DFT results

[DFT-r2SCAN] orthorhombic Fe₅MnTa₆ [#71]: field gradient Vzz (Mn) = 0.43 ×10²¹ V/m², field gradient's asymmetry (Mn) = 0.38, quadrupole coupling size (Mn) = 3.41 MHz, highest NQR line (Mn) = 0.996 MHz
[DFT-r2SCAN] trigonal PtMnBaO₆ [#149], at 300 K: frequency below which heat is carried (50%) = 60 cm-1, frequency below which heat is carried (90%) = 183 cm-1
[DFT-r2SCAN] MgPt5Si [P4/mmm]: mean Bader basin volume (Mg) = 5.0 Å³, mean Bader basin volume (Pt) = 19.1 Å³, mean Bader basin volume (Si) = 7.3 Å³
[r2SCAN+rVV10] R-3 CaSnO₃(0001) with a Fm-3m LaTe(100) overlayer (remark: this method failed a lab check: work of separation): work of separation = 0.91 J/m²
[HSE06 + SOC] monoclinic AgYCaSe₃ [#11]: undoped Seebeck coefficient (900 K) = -326 μV/K
[DFT-r2SCAN] tetragonal Al₂IrNiFe₂Mn₂ [#115]: computed band gap = 0.00 eV
[r2SCAN+rVV10 and r2SCAN] stannite ZnCu₂SiTe₄ [#121] (remark: signs depend on the cell's orientation): piezoelectric strain coefficient (d14) = 1.6 pC/N, piezoelectric strain coefficient (d36) = 2.6 pC/N
[r2SCAN+rVV10] RbTlHfS3 [P21/m]: electrons per atom (filled shells, S 3p) = 4.8, band centre from the valence band top (filled shells, S 3p) = -2.31 eV